compound  space group  functional  result
Rb4NaSn8TeBr3Cl16  P1  HSEsol  energy of formation -1.28 eV per atom
NbPd4Au3  I4/mmm, no. 139  r2SCAN  resistivity times mean free path along worst axis 45.7 ×10⁻¹⁶ Ω m²
U3Hf2ZrN6  C2/m, no. 12  r2SCAN  volume 13.2 Å³ per atom
KAsBr4  C2/c, no. 15  r²SCAN+rVV10  energy above hull 33 meV/atom; cohesive energy 2.61 eV/atom; density 3.73 g/cm³
RbHgI  P4/nmm, no. 129  r²SCAN+rVV10  energy above hull 102 meV/atom; cohesive energy 2.05 eV/atom; density 5.62 g/cm³; formation energy with spin-orbit coupling -1.005 eV/atom
LiAlSe2  I-42d  HSE06  volume 23.2 Å³ per atom
Na2LaScTe4  P2/m, no. 10  r²SCAN+rVV10  electron density of states mass 1.3 m_e; effective density of conduction states at 300 K 3.5e+19 per cm³; distance to the next conduction band 0.05 eV; hole mass 0.59 m_e; hole density of states mass 0.84 m_e; effective density of valence states at 300 K 1.9e+19 per cm³
SrBAsO5  P3121  r2SCAN  distance to the next valence band 0.77 eV